Computed values

We ran r2SCAN meta-GGA on a (100) film of YTe2 (about 11 Å thick, with S for the outermost Te) and found that its workfunction is 5.95 eV. When Sc3CrC4 (space group Immm) (double counting: fixed, bands: pbesol, kelvin: 600) is calculated with PBEsol+DMFT at 600 K with a fixed double counting, the magnetic-ion character at the poorer band edge in DMFT, set to 0 if gapless or if a wide band determines the gap is 0.00 %. When hole-type charge carriers in chalcopyrite zinc germanium phosphide is calculated with r2SCAN + spin-orbit coupling, the S (900 K, doping 1e+18 cm⁻³) is 671 uV/K, the S (900 K, doping 1e+19 cm⁻³) is 474 uV/K, the S (900 K, doping 1e+20 cm⁻³) is 282 uV/K and the S (900 K, doping 1e+21 cm⁻³) is 116 uV/K. We ran r2SCAN shifted to the HSE06 gap on tetragonal CsSr2Nb3O10 (space group P4/mmm, tetragonal) and found that its E_onset (direct absorption, α = 1/μm) is 4.02 eV, its calculated offset of the absorption onset above the band gap is 1.13 eV, its E_onset (direct absorption, α = 10/μm) is 5.06 eV, its direct contribution to the absorption coefficient at 589 nm is 0.00 per μm and its ideal solar conversion efficiency of a 0.5 micron thick PV cell without phonon-assisted absorption is 0.0 %. We ran G0W0@r2SCAN on tetragonal zirconium silicon telluride (ZrSiTe) (space group P4/nmm, tetragonal) (start: r²SCAN) and found that its τe at 2 eV (G₀W₀) is 14.1 fs, its electron λ_inel (2 eV, G₀W₀) is 6.5 nm, its G0W0 hole lifetime at 2 eV is 15.1 fs, its hole λ_inel (2 eV, G₀W₀) is 6.3 nm and its electron λ_inel (5 eV, G₀W₀) is 1.3 nm. When hexagonal CrIr3 (space group P63/mmc, hexagonal) (+1.5% [0001] uniaxial strain) is calculated with DFT (PBEsol), the net magnetic moment μ is 0.13 μB per atom. We ran r2SCAN + spin-orbit coupling on holes in RuPSe (space group P21/c) (remark: The undoped crystal's own electrons and holes change the coefficient by 10 μV/K or more up to 10¹⁹ per cm³ at 600 K and up to 10²⁰ at 900 K, and the second set's often at heavier doping and lower temperature too. Those values hang on the gap, and on giving electrons and holes the same relaxation time. r2SCAN usually makes a gap too narrow. HSE06 gives these bands a gap of 0.81 eV) and found that its S (900 K, doping 1e+18 cm⁻³) is 89 uV/K, its S (900 K, doping 1e+19 cm⁻³) is 135 uV/K, its S (900 K, doping 1e+20 cm⁻³) is 226 uV/K and its S (900 K, doping 1e+21 cm⁻³) is 117 uV/K. When L12 TaRh3 (space group Pm-3m, cubic) (uniaxial [110] strain of -3.6%, laterally clamped) is calculated with DFT-LDA, the electronic DOS in a window of about ±0.2 eV centered on the Fermi energy is 0.490 states/eV per atom, the Fermi-surface average of vF is 5.684 10⁵ m/s, the E(ε) − E(0) is 35.95 meV per atom and the stress along the uniaxial loading direction (positive for tension) is -24.46 GPa. We ran r2SCAN+rVV10 on cubic cesium hexachlorogermanate (Cs2GeCl6) (space group Fm-3m, cubic) (T/K = 300) and found that its phononic part of the thermal conductivity is 1.0 W/m-K, its monoisotopic lattice thermal conductivity is 1.0 W/m-K, its lattice thermal conductivity including grain-boundary scattering (100 nm grains) is 0.84 W/m-K, its phononic thermal diffusivity is 0.75 mm²/s, its constant-volume heat capacity is 1.35 MJ/(m³ K) and its Cv-weighted anharmonic phonon linewidth as % of frequency is 4.4. When Cs2PbClI3 (space group Immm) is calculated with rSCAN, the heat of formation is -1.56 eV/atom. When Chevrel-phase BiMo6Se8 is calculated with r2SCAN meta-GGA, the DOS(EF) (with SOC) is 0.51 per eV per atom. When orthorhombic MgHg2Te3(110) surface (space group Cmc21, orthorhombic) (terminated by Hg2Te2 over MgHgTe2, from the bulk band edges) is calculated with r2SCAN+rVV10, the surface ionization potential is 5.34 eV. We ran r2SCAN meta-GGA on La4PtS7 (space group C2/m) and found that its Pugh ratio (K/G) is 2.69, its P-wave velocity VP is 4.30 km s⁻¹, its speed of sound (transverse waves) is 2.14 km s⁻¹, its Debye sound velocity vD is 2.40 km s⁻¹, its Debye temperature θD is 245 K and its κ_min is 0.56 W/m-K. When trigonal V3Ta2NbC6 (space group P-3m1, trigonal) is calculated with DFT (PBEsol), the second-order elastic constant C33 is 583.7 GPa, the second-order elastic constant C44 is 257.3 GPa, the ν (Hill average) is 0.216, the isotropic aggregate VP is 8.113 km s⁻¹, the vt (polycrystal) is 4.880 km s⁻¹ and the θD^el is 748.4 K. We ran r2SCAN+rVV10 on (BF3)(PF3) (space group P1) and found that its ρ_calc is 2.20 g/cm³, its energy above the convex hull of competing phases is 27 meV per atom and its cohesive energy of the solid is 4.65 eV/atom. We ran r2SCAN meta-GGA on Heusler Cu2MnIn and found that its Cu 3d projected DOS at the Fermi level (states/eV per Cu atom) is 0.079, its Mn 3d projected DOS at the Fermi level (states/eV per Mn atom) is 0.49, its In 5s projected DOS at the Fermi level (states/eV per In atom) is 0.052 and its In 5p projected DOS at the Fermi level (states/eV per In atom) is 0.35. We ran r2SCAN meta-GGA on tetragonal La5Ir2Ge (space group I4/mcm, tetragonal) and found that its bare Drude plasma energy is 2.44 eV, its unscreened plasma energy (minimum over polarisation directions) is 1.89 eV, its ħω of the lowest plasmon is 11.43 eV, its solar-weighted absorptance of an optically thick sample is 42 %, its fraction of daylight transmitted by a 10-nm-thick film is 23 % and its hyperbolic bandwidth is 0.00 eV. When hole-type charge carriers in pyrite-type zinc diselenide is calculated with r2SCAN + spin-orbit coupling (remark: The undoped crystal's own electrons and holes change the coefficient by 10 μV/K or more up to 10¹⁸ per cm³ at 900 K, and the second set's often at heavier doping and lower temperature too. Those values hang on the gap, and on giving electrons and holes the same relaxation time. r2SCAN usually makes a gap too narrow. HSE06 gives these bands a gap of 1.64 eV), the max. power factor/τ (T = 300 K) is 16 ×10¹⁰ W/(m K² s), the max. power factor/τ (T = 600 K) is 41 ×10¹⁰ W/(m K² s) and the max. power factor/τ (T = 900 K) is 67 ×10¹⁰ W/(m K² s). When tetragonal Mg4Pt15Al (space group P4/mmm, tetragonal) is calculated with r2SCAN meta-GGA, the imaginary part of the interband dielectric function at 3 eV is 12 and the imaginary part of the interband dielectric function at 5 eV is 5.8. When monoclinic Fe2O(BO3) (space group P21/c, monoclinic) is calculated with r2SCAN+U, the incompressibility is 155 GPa. We ran HSE06 hybrid DFT on Ca2NiAu3Ga4 (space group P-4m2) (+3.6% biaxial strain in the (100) plane) and found that its mean in-plane normal stress in the tension-positive convention is 2.422 GPa. We ran r2SCAN meta-GGA on orthorhombic CaLaCu2 (space group Amm2, orthorhombic) and found that its average volume per atom is 24.3 Å3/atom. We ran r2SCAN+rVV10 on triclinic CsOsH2Br8 (space group P-1, triclinic) and found that its separation of the two highest valence bands in the VBM spin channel is 0.00 eV. When rhombohedral Tb2PtAl6Si4(10-14) surface (space group R-3m, rhombohedral) is calculated with r2SCAN meta-GGA, the surface energy γ is 1.18 J/m^2. When monoclinic Ca6Ag2S (space group P21/c, monoclinic) is calculated with r2SCAN meta-GGA, the average volume per atom is 31.5 Å3/atom. We ran r2SCAN meta-GGA on tetragonal BaAl4Sb2O12 (space group I4/m, tetragonal) (T/K = 300) and found that its 50% quantile of the κL-weighted phonon frequency distribution for a 100 nm grain size is 106 cm^-1 and its 90% quantile of the κL-weighted phonon frequency distribution for a 100 nm grain size is 337 cm^-1. We ran r2SCAN meta-GGA on skutterudite CeFe4P12 (T/K = 600) and found that its monoisotopic lattice thermal conductivity is 9.8 W/m-K, its constant-volume heat capacity is 2.86 MJ/(m³ K), its Cv-weighted anharmonic phonon linewidth as % of frequency is 0.69 and its percentage ratio of third-order to harmonic forces under classical thermal sampling is 17. We ran r2SCAN meta-GGA on monoclinic ScRh3P2 (space group C2/m, monoclinic) and found that its Sc 3d projected DOS at the Fermi level (states/eV per Sc atom) is 0.31, its Rh 4d projected DOS at the Fermi level (states/eV per Rh atom) is 0.31 and its P 3p projected DOS at the Fermi level (states/eV per P atom) is 0.15. When a neutral Au antisite on the Pd site in monoclinic PdAuAg4 (space group C2/m, monoclinic) (36-site supercell) is calculated with DFT-LDA, the electronic DOS in a window of about ±0.4 eV centered on the Fermi energy is 0.292 states/eV per atom. When a PdCoO2 (01-15) contact to Ba4As2O (001) is calculated with r2SCAN+rVV10 with HSE06 band edges (remark: this method failed a lab check: a barrier's change between two metals on one substrate), the Ec − EF at the interface is 1.07 eV and the EF − Ev at the interface is 0.07 eV. We ran r2SCAN with HSE06 band edges on Ru substituting for Sr in cubic STO (under the most favorable growth conditions for the defect) (remark: further charges may be stable; The perfect crystal gains by a distortion that a defect or a carrier set off in the larger supercell, so it is probably unstable at 0 K, and these numbers are for the undistorted form) and found that its E_form at the VBM (q = +3) is -2.77 eV, its E_form at the VBM (q = +1) is 0.17 eV, its E_form at the VBM (q = 0) is 2.39 eV and its E_form at the VBM (q = -1) is 5.72 eV. When trigonal Ca6Sc2O9 (space group P-3m1, trigonal) is calculated with r2SCAN meta-GGA, the ρ_calc is 3.58 g/cm³, the energy above the convex hull of competing phases is 41 meV per atom and the cohesive energy of the solid is 6.09 eV/atom.